D8m W5Si3: calculated and measured properties

Heat capacity at 300 K
- calculated, r²SCAN: 183.2 J/(K mol W5Si3)
- experiment: 43.31 cal/(mol K) (heat capacity, 293 K)
- experiment: 181.38 J/(mol K) (heat capacity, 298.15 K)

Lattice constant a
- calculated, GGA-PBEsol: 9.597 Å
- calculated, r²SCAN: 9.623 Å
- experiment: 9.56 Å (tetragonal)
- experiment: 9.605 Å (W5Si3 type)

Band gap
- calculated, BLYP: 0.00 eV
- calculated, GGA-PBE: 0.00 eV
- calculated, HSE: 0.00 eV
- calculated, r2SCAN+rVV10: 0.00 eV
- calculated, MS2: 0.00 eV
- calculated, WC: 0.00 eV
- calculated, optB88-vdW: 0.00 eV
- calculated, optB86b-vdW: 0.00 eV
- calculated, r²SCAN: 0.00 eV
- calculated, GGA-PBEsol: 0.00 eV
- calculated, MS-B86bl: 0.00 eV
- calculated, HSEsol: 0.00 eV
- calculated, OFR2: 0.00 eV
- calculated, DFT-LDA: 0.00 eV
- experiment: 0 eV (a metal, no gap)

Density
- calculated, GGA-PBEsol: 14.65 g/cm³
- calculated, r2SCAN+rVV10: 14.67 g/cm³
- calculated, r²SCAN: 14.58 g/cm³
- calculated, GGA-PBE: 14.32 g/cm³
- calculated, DFT-LDA: 14.94 g/cm³
- experiment: 14.4 g/cm³ (298 K)
- experiment: 14.5 g/cm³
- experiment: 14.54 g/cm³ (W5Si3 type)

Lattice constant c
- calculated, r²SCAN: 4.935 Å
- calculated, GGA-PBEsol: 4.938 Å
- experiment: 4.97 Å (W5Si3 type)

Formation energy
- calculated, the RPA on formation and cohesion (on r2SCAN's orbitals): -0.125 eV/atom
- calculated, r2SCAN+rVV10: -0.168 eV/atom
- calculated, GGA-PBE: -0.167 eV/atom
- calculated, r²SCAN: -0.158 eV/atom
- calculated, GGA-PBEsol: -0.229 eV/atom
- calculated, DFT-LDA: -0.227 eV/atom
- experiment: -188 kJ/mol, or -0.244 eV/atom (formation enthalpy, 298 K)